- ThMnAl in Imma: r²SCAN magnetization μ_0M (r2SCAN) 0.00 T
- Fe5B2S in I4/mcm: r²SCAN magnetization μ_0M (r2SCAN) 1.74 T